Simulation summary

hexagonal Ni2Ta9S6 (nickel tantalum sulfide) (space group P-62m) by r²SCAN → real part of the dielectric function at 633 nm 2.2, optical dielectric constant (imaginary part, 633 nm) 20
tetragonal Mg-Zn-Al compound Mg14ZnAl (space group P4/mmm) by r²SCAN → real part of the dielectric function at 633 nm -33, optical dielectric constant (imaginary part, 633 nm) 11
rhombohedral Mg-Rh-Ga compound Mg6RhGa12 (space group R-3) by r²SCAN → real part of the dielectric function at 633 nm -24, optical dielectric constant (imaginary part, 633 nm) 30
orthorhombic Ca-Bi compound CaBi3 (space group Cmcm) by r2SCAN+rVV10 → real part of the dielectric function at 633 nm -17, optical dielectric constant (imaginary part, 633 nm) 17
hexagonal Ca-Ga-Sn compound Ca5Ga5Sn (space group P-6m2) by r²SCAN → real part of the dielectric function at 633 nm -1.6, optical dielectric constant (imaginary part, 633 nm) 24
cubic Mg-Pd-Sn compound MgPdSn (space group F-43m) by r²SCAN → real part of the dielectric function at 633 nm -12, optical dielectric constant (imaginary part, 633 nm) 2.8
hexagonal Sc-Rh-Au compound ScRhAu (space group P63/mmc) by r²SCAN → real part of the dielectric function at 633 nm 2.8, optical dielectric constant (imaginary part, 633 nm) 29
Y2RuZn3 (space group R-3m) by r²SCAN → real part of the dielectric function at 633 nm -1.8, optical dielectric constant (imaginary part, 633 nm) 20
rhombohedral La-Mg-Ag compound La2Mg15Ag2 (space group R-3m) by r²SCAN → real part of the dielectric function at 633 nm -14, optical dielectric constant (imaginary part, 633 nm) 18
hexagonal Y-Sc compound Y3Sc (space group P-6m2) by r²SCAN → real part of the dielectric function at 633 nm 0.08, optical dielectric constant (imaginary part, 633 nm) 20
monoclinic ordered RhSb0.75As0.25 (space group Pm) by r²SCAN → real part of the dielectric function at 633 nm 7.3, optical dielectric constant (imaginary part, 633 nm) 21
hexagonal PrNiP (praseodymium nickel phosphide) (space group P63/mmc) by r²SCAN → real part of the dielectric function at 633 nm 1.6, optical dielectric constant (imaginary part, 633 nm) 11
monoclinic La-Pd-Ga compound La2Pd2Ga (space group C2/m) by r²SCAN → real part of the dielectric function at 633 nm -7.1, optical dielectric constant (imaginary part, 633 nm) 13
monoclinic Sr-Au-In-Al compound Sr2Au6InAl (space group C2/m) by r²SCAN → real part of the dielectric function at 633 nm -9.7, optical dielectric constant (imaginary part, 633 nm) 14
orthorhombic Ti2NbSi (titanium niobium silicide) (space group Cmcm) by r²SCAN → real part of the dielectric function at 633 nm 0.78, optical dielectric constant (imaginary part, 633 nm) 25
cubic ordered Sr0.5Ca0.5Rh2 (space group F-43m) by r²SCAN → real part of the dielectric function at 633 nm -14, optical dielectric constant (imaginary part, 633 nm) 18
orthorhombic Hf4AuC2 (hafnium gold carbide) (space group Cmcm) by r²SCAN → real part of the dielectric function at 633 nm -0.91, optical dielectric constant (imaginary part, 633 nm) 12
cubic V-Ru-Ga compound V6RuGa (space group Pm-3) by r²SCAN → real part of the dielectric function at 633 nm -9.4, optical dielectric constant (imaginary part, 633 nm) 30
Y2InBi (space group Cmcm) by r2SCAN+rVV10 → real part of the dielectric function at 633 nm 5.7, optical dielectric constant (imaginary part, 633 nm) 15
tetragonal Ca-Pd-Bi compound Ca2Pd5Bi (space group I4mm) by r²SCAN → real part of the dielectric function at 633 nm -1.1, optical dielectric constant (imaginary part, 633 nm) 16
Ca4TlPb3 (space group P4/mmm) by r²SCAN → real part of the dielectric function at 633 nm -10, optical dielectric constant (imaginary part, 633 nm) 4.6
rhombohedral Sr-Pd-Ga-Al compound SrPdGaAl (space group R3m) by r²SCAN → real part of the dielectric function at 633 nm -4.8, optical dielectric constant (imaginary part, 633 nm) 5.7
orthorhombic ordered W0.5Mo0.5 (space group Cmme) by r²SCAN → real part of the dielectric function at 633 nm 4.7, optical dielectric constant (imaginary part, 633 nm) 30
orthorhombic Cu2Si (copper silicide) (space group Immm) by r²SCAN → real part of the dielectric function at 633 nm -11, optical dielectric constant (imaginary part, 633 nm) 14